Simulation summary

According to r2SCAN meta-GGA, AgPd$_{7}$As$_{2}$ [I4/mmm, tetragonal] has a conventional cell volume of 324.2 Å³ and a number of atoms in the cell of 20.

At the GGA-PBEsol level, SrHfCl2 [P-3m1] shows a unit cell volume of 82.02 Å³ and a number of formula units Z of 1.

At the r2SCAN meta-GGA level, Ca3Hf2O7 [Cmc21] shows a cell volume (Z = 4) of 638.4 Å³ and a volume per atom of 13.30 Å³.

According to HSE06 hybrid DFT, ZnMgSeS [P1, triclinic] has a unit-cell volume of 179.5 Å³ and a number of atoms in the cell of 8.

At the r2SCAN meta-GGA level, TaNiH2 [Cmcm] shows a unit cell volume (16 atoms) of 134.2 Å³.

At the PET-MAD-S 1.6 (machine-learned potential) level, Ba2AlGa3Se8 [Pm] shows a conventional cell volume of 410.2 Å³, a number of atoms in the cell of 14 and a volume per atom of 29.30 Å³.

According to r²SCAN+U, AuNiKF$_{6}$ [I$\bar{4}$m2, tetragonal] has a volume of the conventional unit cell of 290.0 Å³, a number of atoms in the cell of 18 and a volume per atom of 16.11 Å³.

According to PET-OMat-S (machine-learned potential), Sn$_{2}$BaGe$_{2}$ [I4/mmm, tetragonal] has a conventional cell volume of 294.9 Å³ and a number of formula units Z of 2.

According to GGA-PBEsol, Ta$_{5}$Sb$_{4}$ [I4/m, tetragonal] has a unit cell volume of 368.8 Å³ and a number of formula units Z of 2.

According to r2SCAN meta-GGA, AcNaO$_{2}$ [I4$_{1}$/amd, tetragonal] has a cell volume (Z = 4) of 292.3 Å³ and a volume per atom of 18.27 Å³.

At the MACE-MPA-0 (machine-learned potential) level, SrH2GeO2BrCl [Cm] shows a unit cell volume of 284.6 Å³, a number of formula units Z of 2 and a volume per atom of 17.79 Å³.

At the GAM level, PtRh$_{2}$Cr [C2/m, monoclinic] (remark: doubtful) shows a volume of the conventional unit cell of 116.1 Å³, a number of formula units Z of 2 and a volume per atom of 14.51 Å³.

At the GGA-PBE level, Ta2SiC [P4/mmm] shows a cell volume V of 56.60 Å³, a number of formula units Z of 1 and a volume per atom of 14.15 Å³.

According to HSEsol, SrThTe2 [P63/mmc] has a unit cell volume (8 atoms) of 259.0 Å³.

According to r2SCAN meta-GGA, InMgYSr [P4mm, tetragonal] has a cell volume of 122.5 Å³ and a number of atoms in the cell of 4.

According to r²SCAN+rVV10, SnGe$_{2}$S$_{3}$ [Pnma, orthorhombic] has a unit-cell volume of 532.6 Å³ and a number of formula units Z of 4.